Calculated properties

r2SCAN+D4 run on AgI (F-43m) finished: unit-cell volume = 279.7 Å³, number of formula units Z = 4
GGA-PBEsol run on Ga8 Sr1 (No. 139) finished: unit-cell volume = 351.0 Å³, number of formula units Z = 2
GGA-PBE run on Br1 I2 Li3 (No. 131) finished: unit-cell volume (Z = 2) = 460.7 Å³
r²SCAN run on Be1 Cd1 Se1 Te1 (No. 24) finished: unit-cell volume (Z = 4) = 402.4 Å³
r²SCAN run on cubic KYb3F10 finished: unit-cell volume (112 atoms) = 1476 Å³
GGA-PBE run on Cr1 Hf4 Si1 (No. 124) finished: unit-cell volume (12 atoms) = 225.4 Å³, volume per atom = 18.78 Å³
LDA run on Au2 Hg1 Sn1 (No. 187) finished: unit-cell volume = 260.4 Å³, number of formula units Z = 3, volume per atom = 21.70 Å³
optB88-vdW run on BaCa4Zn (P4/mmm) finished: unit-cell volume = 230.6 Å³, number of formula units Z = 1, volume per atom = 38.43 Å³
GGA-PBEsol run on Al1 Se4 V1 (No. 82) finished: unit-cell volume = 301.3 Å³, number of atoms in the cell = 12, volume per atom = 25.11 Å³
PET-MAD-S 1.6 (machine-learned potential) run on Br1 Cl1 Cu1 Li1 (No. 160) finished: unit-cell volume (hexagonal axes) = 260.6 Å³, number of atoms in the cell = 12
HSE run on Ag1 Cl6 Cs2 Pb1 (No. 225) finished: unit-cell volume = 1252 Å³, number of atoms in the cell = 40
rVV10 run on C8H6N2O2Se4 (P-1) finished: unit-cell volume = 286.1 Å³, number of atoms in the cell = 22